Calculated properties

SiH on WS2 by r²SCAN+rVV10 with HSE06 band edges (remark: this method failed a lab check: barrier for holes) -> hole barrier from the lower sheet into the upper -0.307 eV
monolayer WS₂ stacked on monolayer ZrSSe by r²SCAN+rVV10 with HSE06 band edges (remark: this method failed a lab check: barrier for holes) -> hole barrier from the lower sheet into the upper -0.443 eV